Computed values

Within PBE, cubic Hg4CeK (F-43m, no. 216) is found to have a maximum on-site magnetic moment of 1.26 μ_B, a saturation magnetisation μ_0M_s of 0.00 T, an absolute value of the spin polarization at EF of 0.0 % and an energy of the lowest non-ferromagnetic order relative to the ferromagnetic state of -35 meV per magnetic atom.
Within r2SCAN, tetragonal Mn2CuO4 (I41/amd, no. 141) is found to have a maximum on-site magnetic moment of 2.98 μ_B, a saturation magnetisation μ_0M_s of 0.00 T, an absolute value of the spin polarization at EF of 0.0 % and an energy of the lowest non-ferromagnetic order relative to the ferromagnetic state of -8 meV per magnetic atom.
tetragonal Ac2MnNiO6 (I4/m, no. 87) was studied in r2SCAN+U, where its maximum on-site magnetic moment equals 2.75 μ_B and its saturation magnetisation μ_0M_s equals 0.48 T.
Within r2SCAN, monoclinic Co5K3S9 (Cm, no. 8) is found to have a maximum on-site magnetic moment of 2.16 μ_B, a saturation magnetisation μ_0M_s of 0.00 T and an energy of the lowest non-ferromagnetic order relative to the ferromagnetic state of -57 meV per magnetic atom.
Within r2SCAN+rVV10, corundum-type V2O3 (R-3c, no. 167) is found to have a maximum on-site magnetic moment of 1.35 μ_B and a saturation magnetisation μ_0M_s of 0.00 T. When it is measured, the ordered moment is 1.2 μB (for V).
rhombohedral Pt3FeLiO8 (R-3m, no. 166) was studied in r2SCAN, where its maximum on-site magnetic moment equals 3.97 μ_B, its saturation magnetisation μ_0M_s equals 0.00 T and its energy of the lowest non-ferromagnetic order relative to the ferromagnetic state equals -6 meV per magnetic atom.
Within r2SCAN, tetragonal SnPa2H4 (I4/mcm, no. 140) is found to have a maximum on-site magnetic moment of 0.73 μ_B, a saturation magnetisation μ_0M_s of 0.33 T, an absolute value of the spin polarization at EF of 84 % and an energy of the lowest non-ferromagnetic order relative to the ferromagnetic state of 34 meV per magnetic atom.
Within r2SCAN, tetragonal Fe2CsAs2 (I4/mmm, no. 139) is found to have a maximum on-site magnetic moment of 2.97 μ_B, a saturation magnetisation μ_0M_s of 0.00 T and an energy of the lowest non-ferromagnetic order relative to the ferromagnetic state of -417 meV per magnetic atom.
Within r2SCANh, AgFe(CO3)2 (R-3) is found to have a maximum on-site magnetic moment of 4.04 μ_B, a saturation magnetisation μ_0M_s of 0.00 T and an energy of the lowest non-ferromagnetic order relative to the ferromagnetic state of -17 meV per magnetic atom.
hexagonal CrAuO2 (P63/mmc, no. 194) was studied in r2SCAN+U+rVV10, where its maximum on-site magnetic moment equals 2.46 μ_B, its saturation magnetisation μ_0M_s equals 0.00 T and its energy of the lowest non-ferromagnetic order relative to the ferromagnetic state equals -3.9 meV per magnetic atom.
Within PBE, A-Gd2O3 is found to have a maximum on-site magnetic moment of 6.77 μ_B, a saturation magnetisation μ_0M_s of 0.00 T and an energy of the lowest non-ferromagnetic order relative to the ferromagnetic state of -8 meV per magnetic atom.
Within r2SCAN+U, NiUO4 (Imma) is found to have a maximum on-site magnetic moment of 1.69 μ_B, a saturation magnetisation μ_0M_s of 0.00 T and an energy of the lowest non-ferromagnetic order relative to the ferromagnetic state of -1 meV per magnetic atom.
monoclinic CrLaC2 (Cc, no. 9) was studied in r2SCAN, where its maximum on-site magnetic moment equals 2.34 μ_B, its saturation magnetisation μ_0M_s equals 0.00 T, its absolute value of the spin polarization at EF equals 0.0 % and its energy of the lowest non-ferromagnetic order relative to the ferromagnetic state equals -9.5 meV per magnetic atom.
tetragonal MoCrTl4Cl8 (P4mm, no. 99) was studied in r2SCAN+U+rVV10, where its maximum on-site magnetic moment equals 3.36 μ_B and its saturation magnetisation μ_0M_s equals 0.00 T.
Within r2SCAN, orthorhombic Cr3CP (Cmcm, no. 63) is found to have a maximum on-site magnetic moment of 2.08 μ_B, a saturation magnetisation μ_0M_s of 0.00 T, an absolute value of the spin polarization at EF of 0.0 % and an energy of the lowest non-ferromagnetic order relative to the ferromagnetic state of -83 meV per magnetic atom.
Within r2SCAN, CeMg4NiAg4 (P4/m) is found to have a maximum on-site magnetic moment of 1.23 μ_B, a saturation magnetisation μ_0M_s of 0.09 T, an absolute value of the spin polarization at EF of 28 % and an energy of the lowest non-ferromagnetic order relative to the ferromagnetic state of 3 meV per magnetic atom.
LiMnSnS4 (Imma) was studied in PBE, where its maximum on-site magnetic moment equals 2.12 μ_B, its saturation magnetisation μ_0M_s equals 0.17 T, its absolute value of the spin polarization at EF equals 81 % and its energy of the lowest non-ferromagnetic order relative to the ferromagnetic state equals 49 meV per magnetic atom.
Fe2P-type Mn2P (P-62m) was studied in r2SCAN (remark: the magnetic order is undecided), where its maximum on-site magnetic moment equals 3.47 μ_B, its saturation magnetisation μ_0M_s equals 1.29 T, its absolute value of the spin polarization at EF equals 33 % and its energy of the lowest non-ferromagnetic order relative to the ferromagnetic state equals -26 meV per magnetic atom. As measured, it has an ordered moment of 1.68 μB (hexagonal, for Mn, 4.2 K, Mn II site).
monoclinic V3Mg5O8 (P2, no. 3) was studied in r2SCAN+U, where its maximum on-site magnetic moment equals 2.19 μ_B, its saturation magnetisation μ_0M_s equals 0.00 T and its energy of the lowest non-ferromagnetic order relative to the ferromagnetic state equals -216 meV per magnetic atom.
Within HSE06, Na2MnH2O (Cc) is found to have a maximum on-site magnetic moment of 3.72 μ_B, a saturation magnetisation μ_0M_s of 0.00 T and an energy of the lowest non-ferromagnetic order relative to the ferromagnetic state of -152 meV per magnetic atom.
monoclinic FeCoCa2O6 (P21/c, no. 14) was studied in r2SCAN+U, where its maximum on-site magnetic moment equals 3.09 μ_B, its saturation magnetisation μ_0M_s equals 0.77 T, its absolute value of the spin polarization at EF equals 100 % and its energy of the lowest non-ferromagnetic order relative to the ferromagnetic state equals 17 meV per magnetic atom.
tetragonal Co2ZnRb2S4 (P42/nnm, no. 134) was studied in r2SCAN, where its maximum on-site magnetic moment equals 2.27 μ_B, its saturation magnetisation μ_0M_s equals 0.00 T and its energy of the lowest non-ferromagnetic order relative to the ferromagnetic state equals -102 meV per magnetic atom.
Within PBE, tetragonal CoUC2 (P4/nmm, no. 129) is found to have a maximum on-site magnetic moment of 0.42 μ_B, a saturation magnetisation μ_0M_s of 0.00 T, an absolute value of the spin polarization at EF of 0.0 % and an energy of the lowest non-ferromagnetic order relative to the ferromagnetic state of -3 meV per magnetic atom.
Within r2SCAN+rVV10, orthorhombic MoBrCl2 (Cmc21, no. 36) is found to have a maximum on-site magnetic moment of 1.97 μ_B, a saturation magnetisation μ_0M_s of 0.00 T and an energy of the lowest non-ferromagnetic order relative to the ferromagnetic state of -66 meV per magnetic atom.